## La2BaO4 in Fd-3m
DFT (r2SCAN) results
square root of the per-axis mean-square displacement (MSD) of Ba at 0 K: 0.038 Å
square root of the per-axis mean-square displacement (MSD) of La at 0 K: 0.034 Å
square root of the per-axis mean-square displacement (MSD) of O at 0 K: 0.063 Å

## YPS4 in P-1
r2SCAN+rVV10 results
square root of the per-axis mean-square displacement (MSD) of Y at 0 K: 0.045 Å
square root of the per-axis mean-square displacement (MSD) of P at 0 K: 0.049 Å
square root of the per-axis mean-square displacement (MSD) of S at 0 K: 0.056 Å

## GaV3C in Cmcm
DFT (r2SCAN) results
square root of the per-axis mean-square displacement (MSD) of V at 0 K: 0.039 Å
square root of the per-axis mean-square displacement (MSD) of Ga at 0 K: 0.038 Å
square root of the per-axis mean-square displacement (MSD) of C at 0 K: 0.051 Å

## RuRhSrO6 in P312
DFT (r2SCAN) results
square root of the per-axis mean-square displacement (MSD) of Sr at 0 K: 0.043 Å
square root of the per-axis mean-square displacement (MSD) of Rh at 0 K: 0.033 Å
square root of the per-axis mean-square displacement (MSD) of Ru at 0 K: 0.033 Å
square root of the per-axis mean-square displacement (MSD) of O at 0 K: 0.058 Å

## VCr2Ga in Ama2
DFT (r2SCAN) results
square root of the per-axis mean-square displacement (MSD) of V at 0 K: 0.042 Å
square root of the per-axis mean-square displacement (MSD) of Cr at 0 K: 0.042 Å
square root of the per-axis mean-square displacement (MSD) of Ga at 0 K: 0.039 Å

## InSrF5 in C2/c
DFT (r2SCAN) results
square root of the per-axis mean-square displacement (MSD) of Sr at 0 K: 0.041 Å
square root of the per-axis mean-square displacement (MSD) of In at 0 K: 0.036 Å
square root of the per-axis mean-square displacement (MSD) of F at 0 K: 0.076 Å

## KLaSiSe4 in P21
r2SCAN+rVV10 results
square root of the per-axis mean-square displacement (MSD) of K at 0 K: 0.071 Å
square root of the per-axis mean-square displacement (MSD) of La at 0 K: 0.040 Å
square root of the per-axis mean-square displacement (MSD) of Si at 0 K: 0.050 Å
square root of the per-axis mean-square displacement (MSD) of Se at 0 K: 0.048 Å

## Cu2HfTe2Se in C2/m
DFT (r2SCAN) results
square root of the per-axis mean-square displacement (MSD) of Cu at 0 K: 0.050 Å
square root of the per-axis mean-square displacement (MSD) of Hf at 0 K: 0.033 Å
square root of the per-axis mean-square displacement (MSD) of Te at 0 K: 0.037 Å
square root of the per-axis mean-square displacement (MSD) of Se at 0 K: 0.041 Å

## Hf3MgN4 in Pm-3m
DFT (r2SCAN) results
square root of the per-axis mean-square displacement (MSD) of Mg at 0 K: 0.048 Å
square root of the per-axis mean-square displacement (MSD) of Hf at 0 K: 0.026 Å
square root of the per-axis mean-square displacement (MSD) of N at 0 K: 0.050 Å

## BaAl2S4 in P4/nbm
r2SCAN+rVV10 results
square root of the per-axis mean-square displacement (MSD) of Ba at 0 K: 0.042 Å
square root of the per-axis mean-square displacement (MSD) of Al at 0 K: 0.052 Å
square root of the per-axis mean-square displacement (MSD) of S at 0 K: 0.054 Å

## InHgPSe in R3m
r2SCAN+rVV10 results
square root of the per-axis mean-square displacement (MSD) of Hg at 0 K: 0.048 Å
square root of the per-axis mean-square displacement (MSD) of In at 0 K: 0.042 Å
square root of the per-axis mean-square displacement (MSD) of P at 0 K: 0.050 Å
square root of the per-axis mean-square displacement (MSD) of Se at 0 K: 0.046 Å

## HfV2F8 in C2/m
r2SCAN+U results
square root of the per-axis mean-square displacement (MSD) of Hf at 0 K: 0.032 Å
square root of the per-axis mean-square displacement (MSD) of V at 0 K: 0.042 Å
square root of the per-axis mean-square displacement (MSD) of F at 0 K: 0.065 Å

## KZnSb in P63/mmc
r2SCAN+rVV10 results
square root of the per-axis mean-square displacement (MSD) of K at 0 K: 0.066 Å
square root of the per-axis mean-square displacement (MSD) of Zn at 0 K: 0.050 Å
square root of the per-axis mean-square displacement (MSD) of Sb at 0 K: 0.043 Å

## BeGeSb2 in I-42d
r2SCAN+rVV10 results
square root of the per-axis mean-square displacement (MSD) of Be at 0 K: 0.069 Å
square root of the per-axis mean-square displacement (MSD) of Ge at 0 K: 0.041 Å
square root of the per-axis mean-square displacement (MSD) of Sb at 0 K: 0.038 Å